monoclinic Fe2CsCl6 (space group C2) | r2SCAN+U+rVV10 | mean Bader charge (Cs): 0.90 e | mean Bader charge (Fe): 1.45 e | mean Bader charge (Cl): -0.63 e
DyPt2Ge2 (space group P4/nmm) | r2SCAN meta-GGA | mean Bader charge (Dy): 1.75 e | mean Bader charge (Pt): -1.19 e | mean Bader charge (Ge): 0.32 e
monoclinic Ir2Rh3Ni4 (space group C2/m) | r2SCAN meta-GGA | mean Bader charge (Ni): 0.21 e | mean Bader charge (Rh): -0.12 e | mean Bader charge (Ir): -0.24 e
AgNiTe4 (space group P2/m) | r2SCAN+rVV10 | mean Bader charge (Ag): 0.11 e | mean Bader charge (Ni): 0.10 e | mean Bader charge (Te): -0.05 e
orthorhombic BiZrMg6 (space group Amm2) | r2SCAN meta-GGA | mean Bader charge (Mg): 0.78 e | mean Bader charge (Zr): -2.51 e | mean Bader charge (Bi): -2.20 e
triclinic C6H14N4O6Zn (space group P-1) | r2SCAN+rVV10 | mean Bader charge (Zn): 1.39 e | mean Bader charge (C): 1.22 e | mean Bader charge (O): -1.28 e | mean Bader charge (N): -1.32 e | mean Bader charge (H): 0.30 e
Cs4Rb2BiSb (space group P-6m2) | r2SCAN+rVV10 | mean Bader charge (Cs): 0.62 e | mean Bader charge (Rb): 0.67 e | mean Bader charge (Bi): -1.89 e | mean Bader charge (Sb): -1.94 e
tetragonal CrCu3S4 (space group I-42m) | r2SCAN meta-GGA | mean Bader charge (Cu): 0.62 e | mean Bader charge (Cr): 1.35 e | mean Bader charge (S): -0.80 e
rhombohedral Ir2YbSr7O12 (space group R32) | r2SCAN meta-GGA | mean Bader charge (Sr): 1.57 e | mean Bader charge (Yb): 1.90 e | mean Bader charge (Ir): 1.43 e | mean Bader charge (O): -1.31 e
tetragonal Ru3Y4Li (space group P4/mmm) | r2SCAN meta-GGA | mean Bader charge (Li): 0.81 e | mean Bader charge (Y): 1.38 e | mean Bader charge (Ru): -2.11 e
MgNiCu2 (space group I4/mmm) | r2SCAN meta-GGA | mean Bader charge (Mg): 1.59 e | mean Bader charge (Ni): -0.61 e | mean Bader charge (Cu): -0.49 e
cubic Mg4Ag3F12 (space group Im-3) | r2SCAN meta-GGA | mean Bader charge (Ag): 0.97 e | mean Bader charge (Mg): 1.80 e | mean Bader charge (F): -0.84 e